DFT results

- CaNiAs (I4_1md): r2SCAN meta-GGA energy above the convex hull 6 meV/atom, crystal binding energy relative to isolated atoms 4.10 eV per atom, DOS at E_F 0.47 per eV per atom, unrenormalised electronic heat capacity coefficient 3.33 mJ/(mol K²), mass per unit volume 5.06 g cm⁻³
- BaPtBi (P-6m2): r2SCAN+rVV10 energy above the convex hull 15 meV/atom, crystal binding energy relative to isolated atoms 4.49 eV per atom, DOS at E_F 0.76 per eV per atom, unrenormalised electronic heat capacity coefficient 5.37 mJ/(mol K²), mass per unit volume 9.74 g cm⁻³, heat of formation with spin-orbit effects included -0.808 eV per atom
- Tl3Np2VSe6 (C2/m): r2SCAN+rVV10 energy above the convex hull 33 meV/atom, crystal binding energy relative to isolated atoms 4.32 eV per atom, DOS at E_F 0.18 per eV per atom, unrenormalised electronic heat capacity coefficient 5.2 mJ/(mol K²), mass per unit volume 8.06 g cm⁻³, heat of formation with spin-orbit effects included -1.089 eV per atom
- Zr2TiCu (P4/mmm): r2SCAN meta-GGA energy above the convex hull 39 meV/atom, crystal binding energy relative to isolated atoms 5.05 eV per atom, DOS at E_F 0.66 per eV per atom, unrenormalised electronic heat capacity coefficient 6.24 mJ/(mol K²), mass per unit volume 6.51 g cm⁻³
- HfTi4Zn5 (P4/mmm): r2SCAN meta-GGA energy above the convex hull 32 meV/atom, crystal binding energy relative to isolated atoms 3.47 eV per atom, DOS at E_F 0.25 per eV per atom, unrenormalised electronic heat capacity coefficient 5.8 mJ/(mol K²), mass per unit volume 7.37 g cm⁻³, heat of formation with spin-orbit effects included -0.228 eV per atom
- FeI2F2 (Cmmm): r2SCAN+U+rVV10 energy above the convex hull 315 meV/atom, DOS at E_F 0.11 per eV per atom, unrenormalised electronic heat capacity coefficient 1.30 mJ/(mol K²), mass per unit volume 5.22 g cm⁻³, heat of formation with spin-orbit effects included -1.207 eV per atom
- ZrTi3 (Cmcm): r2SCAN meta-GGA energy above the convex hull 71 meV/atom, crystal binding energy relative to isolated atoms 4.86 eV per atom, DOS at E_F 0.87 per eV per atom, unrenormalised electronic heat capacity coefficient 8.20 mJ/(mol K²), mass per unit volume 5.16 g cm⁻³
- Mg4Bi3 (I-43d): r2SCAN+rVV10 energy above the convex hull 79 meV/atom, crystal binding energy relative to isolated atoms 2.35 eV per atom, DOS at E_F 0.63 per eV per atom, unrenormalised electronic heat capacity coefficient 10.43 mJ/(mol K²), mass per unit volume 6.71 g cm⁻³, heat of formation with spin-orbit effects included -0.226 eV per atom
- Mn5S8 (C2/m): r2SCAN meta-GGA energy above the convex hull 36 meV/atom, crystal binding energy relative to isolated atoms 3.91 eV per atom, DOS at E_F 0.36 per eV per atom, unrenormalised electronic heat capacity coefficient 11.2 mJ/(mol K²), mass per unit volume 3.70 g cm⁻³
- Ni6Zn5Ga (P2/m): r2SCAN meta-GGA energy above the convex hull 0.0 meV/atom, crystal binding energy relative to isolated atoms 3.46 eV per atom, DOS at E_F 0.29 per eV per atom, unrenormalised electronic heat capacity coefficient 8.2 mJ/(mol K²), mass per unit volume 8.92 g cm⁻³
- MgTa4Ir5 (P4/mmm): r2SCAN meta-GGA energy above the convex hull 45 meV/atom, crystal binding energy relative to isolated atoms 7.53 eV per atom, DOS at E_F 0.75 per eV per atom, unrenormalised electronic heat capacity coefficient 17.8 mJ/(mol K²), mass per unit volume 18.06 g cm⁻³, heat of formation with spin-orbit effects included -0.618 eV per atom
- VNi5Rh6 (Immm): r2SCAN meta-GGA energy above the convex hull 51 meV/atom, crystal binding energy relative to isolated atoms 5.14 eV per atom, DOS at E_F 0.98 per eV per atom, unrenormalised electronic heat capacity coefficient 27.7 mJ/(mol K²), mass per unit volume 10.63 g cm⁻³